First-principles data

Formula & Symmetry & Method & Result \\
\hline
Ga1 Ir1 Ru1 V1 & F$\bar{4}$3m & TM & volume of the conventional unit cell (Z = 4) 216.8 Å³; volume per atom 13.55 Å³ \\
PtAg3 & Pm-3m & EAM (force field) & unit-cell volume (Z = 1) 63.72 Å³ \\
Co1 Fe4 Ir1 & C2/m & DFT (r2SCAN) & cell volume V (Z = 2) 147.6 Å³ \\
BeO & P42/mnm & DFT (PBEsol) & unit-cell volume 57.27 Å³; number of atoms in the cell 8 \\
Cu2 O5 Si2 & I422 & r2SCAN+U+rVV10 & cell volume V 1135 Å³; number of formula units Z 8; volume per atom 15.77 Å³ \\
Ti2ZnAl3 & R-3m & PET-OMat-S (machine-learned potential) & volume of the unit cell (hexagonal axes, 18 atoms) 284.8 Å³; volume per atom 15.82 Å³ \\
Br6 Cu2 Ru1 & R$\bar{3}$ & r2SCAN+rVV10 & unit cell volume (hexagonal axes, Z = 3) 634.7 Å³; volume per atom 23.51 Å³ \\
As2 Nb1 O10 Ta1 & Pm & DFT (PBEsol) & unit cell volume 160.5 Å³; number of formula units Z 1; volume per atom 11.46 Å³ \\
Fe1 Ni1 Pd1 & I4mm & MACE-MPA-0 (machine-learned potential) & volume of the conventional unit cell 77.75 Å³; number of formula units Z 2 \\
AgGaP2S6 & C2 & rVV10 & unit-cell volume (Z = 2) 425.3 Å³ \\
I2 O1 S1 & P2$_{1}$/m & PBEsol+D3(BJ) & cell volume V (8 atoms) 207.9 Å³ \\
Co3 Pt1 Si4 & R3 & DFT (PBEsol) & unit-cell volume (hexagonal axes) 275.3 Å³; number of atoms in the cell 24 \\
C1 N4 Na2 O1 & R3m & DFT (r2SCAN) & unit-cell volume (hexagonal axes, 24 atoms) 338.9 Å³ \\
Hf1 Rh5 Si1 & P4/mmm & DFT (r2SCAN) & unit cell volume (Z = 1) 103.7 Å³ \\
Al8 As2 Bi1 P5 & Pm & DFT (r2SCAN) & conventional cell volume (Z = 1) 356.7 Å³ \\
Rh1 Ru7 & Fmm2 & MACE-MPA-0 (machine-learned potential) & volume of the unit cell 444.2 Å³; number of formula units Z 4 \\